Computed values

Within r2SCAN, the Ca-Ta-Ir compound CaTa₂Ir₂ (space group I4/mmm, #139) is found to have an E above hull of 0.0 meV atom⁻¹, an E_coh of 7.05 eV per atom, a N(EF) of 0.54 per eV per atom, an unrenormalized Sommerfeld coefficient γ0 of 6.40 mJ/(mol K²), a ρ_calc of 12.7 g/cm^3 and a formation energy with SOC of -0.616 eV per atom.
Within r2SCAN, the Y-Nb-Sn compound YNb₆Sn₆ (space group Immm, #71) is found to have an E above hull of 10 meV atom⁻¹, an E_coh of 5.14 eV per atom, a N(EF) of 0.25 per eV per atom, an unrenormalized Sommerfeld coefficient γ0 of 7.5 mJ/(mol K²), a ρ_calc of 8.12 g/cm^3 and a formation energy with SOC of -0.350 eV per atom.
Mn6Ni16P7 (space group Fm-3m) was studied in r2SCAN, where its E above hull equals 0.0 meV atom⁻¹, its N(EF) equals 0.22 per eV per atom, its unrenormalized Sommerfeld coefficient γ0 equals 15.1 mJ/(mol K²) and its ρ_calc equals 7.59 g/cm^3.
the Pd-Au-Bi compound Pd₂Au₄Bi₃ (space group C2/m, #12) was studied in r2SCAN, where its E above hull equals 134 meV atom⁻¹, its E_coh equals 3.21 eV per atom, its N(EF) equals 0.34 per eV per atom, its unrenormalized Sommerfeld coefficient γ0 equals 7.29 mJ/(mol K²), its ρ_calc equals 14.55 g/cm^3 and its formation energy with SOC equals 0.056 eV per atom.
1T-palladium disulfide (PdS2) was studied in r2SCAN+rVV10, where its E above hull equals 93 meV atom⁻¹, its E_coh equals 3.78 eV per atom, its N(EF) equals 0.27 per eV per atom, its unrenormalized Sommerfeld coefficient γ0 equals 1.89 mJ/(mol K²) and its ρ_calc equals 5.38 g/cm^3. Experiment gives PdS2 (Pbca) a density of 4.91 g/cm³.
Within r2SCAN, magnesium nickel silicide (Mg₅Ni₆Si) (space group Immm, #71) is found to have an E above hull of 86 meV atom⁻¹, an E_coh of 3.64 eV per atom, a N(EF) of 0.58 per eV per atom, an unrenormalized Sommerfeld coefficient γ0 of 16.3 mJ/(mol K²) and a ρ_calc of 5.28 g/cm^3.
GdRu4B4 (space group I41/acd) was studied in r2SCAN, where its E above hull equals 0.0 meV atom⁻¹, its E_coh equals 6.51 eV per atom, its N(EF) equals 0.75 per eV per atom, its unrenormalized Sommerfeld coefficient γ0 equals 15.93 mJ/(mol K²) and its ρ_calc equals 9.60 g/cm^3.
Within r2SCAN, Sn₃AsS₂ (space group I4/mmm, #139) is found to have an E above hull of 85 meV atom⁻¹, an E_coh of 3.36 eV per atom, a N(EF) of 0.17 per eV per atom, an unrenormalized Sommerfeld coefficient γ0 of 2.46 mJ/(mol K²), a ρ_calc of 5.62 g/cm^3 and a formation energy with SOC of -0.256 eV per atom.
Within r2SCAN, rubidium sesquioxide (Rb₄(O₂)₃) (space group P1, #1) is found to have an E above hull of 0.0 meV atom⁻¹, an E_coh of 3.02 eV per atom, a N(EF) of 0.63 per eV per atom, an unrenormalized Sommerfeld coefficient γ0 of 15.0 mJ/(mol K²) and a ρ_calc of 3.72 g/cm^3. Measurements on Rb4(O2)3 (D7_3, I-43d) find a density of 3.53 g/cm³.
Ni9CuSi2 (space group P4/mmm) was studied in r2SCAN, where its E above hull equals 34 meV atom⁻¹, its E_coh equals 4.85 eV per atom, its N(EF) equals 0.77 per eV per atom, its unrenormalized Sommerfeld coefficient γ0 equals 21.7 mJ/(mol K²) and its ρ_calc equals 8.52 g/cm^3.
copper iron selenide (Cu₂FeSe₄) (space group Imma, #74) was studied in r2SCAN, where its E above hull equals 86 meV atom⁻¹, its E_coh equals 3.42 eV per atom, its N(EF) equals 0.45 per eV per atom, its unrenormalized Sommerfeld coefficient γ0 equals 7.42 mJ/(mol K²) and its ρ_calc equals 5.99 g/cm^3.
the Ca-Cu-Al compound CaCu₃Al₂ (space group Cmcm, #63) was studied in r2SCAN, where its E above hull equals 37 meV atom⁻¹, its E_coh equals 3.77 eV per atom, its N(EF) equals 0.36 per eV per atom, its unrenormalized Sommerfeld coefficient γ0 equals 5.04 mJ/(mol K²) and its ρ_calc equals 4.64 g/cm^3.
cubic Laves phase TmPt₂ was studied in r2SCAN (remark: 4f levels left out), where its E above hull equals 76 meV atom⁻¹, its N(EF) equals 0.56 per eV per atom, its unrenormalized Sommerfeld coefficient γ0 equals 3.96 mJ/(mol K²), its ρ_calc equals 17.02 g/cm^3 and its formation energy with SOC equals -1.180 eV per atom.
BaCuInSn2 (space group Imm2) was studied in r2SCAN, where its E above hull equals 2 meV atom⁻¹, its E_coh equals 3.41 eV per atom, its N(EF) equals 0.28 per eV per atom, its unrenormalized Sommerfeld coefficient γ0 equals 3.35 mJ/(mol K²), its ρ_calc equals 6.89 g/cm^3 and its formation energy with SOC equals -0.443 eV per atom.
the Hf-Zr-Ni-In compound Hf₂Zr₂Ni₂In₅ (space group P2/m, #10) was studied in r2SCAN, where its E above hull equals 33 meV atom⁻¹, its E_coh equals 4.56 eV per atom, its N(EF) equals 0.46 per eV per atom, its unrenormalized Sommerfeld coefficient γ0 equals 12.1 mJ/(mol K²), its ρ_calc equals 9.24 g/cm^3 and its formation energy with SOC equals -0.432 eV per atom.
SrMgGe3 (space group Cmcm) was studied in r2SCAN, where its E above hull equals 95 meV atom⁻¹, its E_coh equals 3.38 eV per atom, its N(EF) equals 0.29 per eV per atom, its unrenormalized Sommerfeld coefficient γ0 equals 3.35 mJ/(mol K²) and its ρ_calc equals 4.67 g/cm^3.
Within r2SCAN, the Ni-Rh-Ga compound Ni₁₄RhGa (space group Amm2, #38) is found to have an E above hull of 53 meV atom⁻¹, an E_coh of 4.63 eV per atom, a N(EF) of 1.13 per eV per atom, an unrenormalized Sommerfeld coefficient γ0 of 42.7 mJ/(mol K²) and a ρ_calc of 9.43 g/cm^3.
the Ti-Cu-Sn compound TiCuSn (space group P6₃/mmc, #194) was studied in r2SCAN, where its E above hull equals 12 meV atom⁻¹, its E_coh equals 4.18 eV per atom, its N(EF) equals 0.36 per eV per atom, its unrenormalized Sommerfeld coefficient γ0 equals 2.52 mJ/(mol K²), its ρ_calc equals 7.66 g/cm^3 and its formation energy with SOC equals -0.233 eV per atom.
Within r2SCAN, the Ca-Pd-Ag compound Ca₃Pd₃Ag (space group Cmcm, #63) is found to have an E above hull of 17 meV atom⁻¹, an E_coh of 3.67 eV per atom, a N(EF) of 0.37 per eV per atom, an unrenormalized Sommerfeld coefficient γ0 of 6.09 mJ/(mol K²) and a ρ_calc of 5.79 g/cm^3.
the Ti-Rh-Pt compound Ti₂RhPt₉ (space group P4/mmm, #123) was studied in r2SCAN, where its E above hull equals 31 meV atom⁻¹, its E_coh equals 6.12 eV per atom, its N(EF) equals 0.90 per eV per atom, its unrenormalized Sommerfeld coefficient γ0 equals 25.4 mJ/(mol K²), its ρ_calc equals 18 g/cm^3 and its formation energy with SOC equals -0.608 eV per atom.
Within r2SCAN, the Sr-Pd-Ag compound Sr₂Pd₂Ag (space group C2/c, #15) is found to have an E above hull of 9 meV atom⁻¹, an E_coh of 3.47 eV per atom, a N(EF) of 0.29 per eV per atom, an unrenormalized Sommerfeld coefficient γ0 of 3.40 mJ/(mol K²) and a ρ_calc of 6.75 g/cm^3.
CuZn5 (space group Amm2) was studied in r2SCAN, where its E above hull equals 7 meV atom⁻¹, its E_coh equals 1.93 eV per atom, its N(EF) equals 0.18 per eV per atom, its unrenormalized Sommerfeld coefficient γ0 equals 2.52 mJ/(mol K²) and its ρ_calc equals 8.03 g/cm^3.
Within r2SCAN, the Y-Fe-Co compound YFeCo (space group Imma, #74) is found to have an E above hull of 72 meV atom⁻¹, an E_coh of 4.58 eV per atom, a N(EF) of 0.51 per eV per atom, an unrenormalized Sommerfeld coefficient γ0 of 3.57 mJ/(mol K²) and a ρ_calc of 7.00 g/cm^3.
the Ti-Cr-Ga compound Ti₄CrGa₃ (space group I4/mmm, #139) was studied in r2SCAN, where its E above hull equals 86 meV atom⁻¹, its E_coh equals 4.21 eV per atom, its N(EF) equals 0.62 per eV per atom, its unrenormalized Sommerfeld coefficient γ0 equals 11.60 mJ/(mol K²) and its ρ_calc equals 6.26 g/cm^3.
Within r2SCAN, Sc2CoGa2 (space group C2/m) is found to have an E above hull of 56 meV atom⁻¹, an E_coh of 4.22 eV per atom, a N(EF) of 0.52 per eV per atom, an unrenormalized Sommerfeld coefficient γ0 of 6.15 mJ/(mol K²) and a ρ_calc of 5.51 g/cm^3.
Within r2SCAN+rVV10, Y4Te3Se (space group R-3m) is found to have an E above hull of 45 meV atom⁻¹, an E_coh of 5.12 eV per atom, a N(EF) of 0.42 per eV per atom, an unrenormalized Sommerfeld coefficient γ0 of 7.92 mJ/(mol K²), a ρ_calc of 6.14 g/cm^3 and a formation energy with SOC of -1.661 eV per atom.
the La-Mg-Pd compound La₂MgPd (space group P4/mmm, #123) was studied in r2SCAN, where its E above hull equals 74 meV atom⁻¹, its E_coh equals 3.85 eV per atom, its N(EF) equals 0.81 per eV per atom, its unrenormalized Sommerfeld coefficient γ0 equals 7.68 mJ/(mol K²) and its ρ_calc equals 6.02 g/cm^3.
Ti2Ta3Nb2 (space group C2/m) was studied in r2SCAN, where its E above hull equals 43 meV atom⁻¹, its E_coh equals 6.55 eV per atom, its N(EF) equals 1.42 per eV per atom, its unrenormalized Sommerfeld coefficient γ0 equals 23.52 mJ/(mol K²), its ρ_calc equals 11.01 g/cm^3 and its formation energy with SOC equals 0.034 eV per atom.
Within r2SCAN, the Sr-Mg-In compound Sr₂Mg₃In₄ (space group Cmce, #64) is found to have an E above hull of 68 meV atom⁻¹, an E_coh of 2.39 eV per atom, a N(EF) of 0.52 per eV per atom, an unrenormalized Sommerfeld coefficient γ0 of 11.07 mJ/(mol K²) and a ρ_calc of 4.69 g/cm^3.
Within r2SCAN, the La-Rh-Pt-In compound La₂RhPtIn₄ (space group Amm2, #38) is found to have an E above hull of 16 meV atom⁻¹, an E_coh of 4.40 eV per atom, a N(EF) of 0.55 per eV per atom, an unrenormalized Sommerfeld coefficient γ0 of 10.48 mJ/(mol K²), a ρ_calc of 9.13 g/cm^3 and a formation energy with SOC of -0.823 eV per atom.
Within r2SCAN+rVV10, barium ruthenium rhodium silicide (Ba₂RuRhSi₂) (space group P4̄m2, #115) is found to have an E above hull of 0.0 meV atom⁻¹, an E_coh of 5.17 eV per atom, a N(EF) of 0.45 per eV per atom, an unrenormalized Sommerfeld coefficient γ0 of 6.42 mJ/(mol K²) and a ρ_calc of 5.32 g/cm^3.
the Pd-Ga-Al compound PdGa₄Al (space group I4/mcm, #140) was studied in r2SCAN, where its E above hull equals 48 meV atom⁻¹, its E_coh equals 3.44 eV per atom, its N(EF) equals 0.16 per eV per atom, its unrenormalized Sommerfeld coefficient γ0 equals 2.28 mJ/(mol K²) and its ρ_calc equals 6.77 g/cm^3.